Computed values

- Sr2Ca2MgCdAs2Sb2 [Cm, No. 8]: HSE06 hybrid DFT volume of the conventional unit cell 593.1 Å³, number of formula units Z 2
- Li2BrCl [P4/mmm, No. 123]: DFT-LDA volume of the conventional unit cell 68.76 Å³, number of formula units Z 1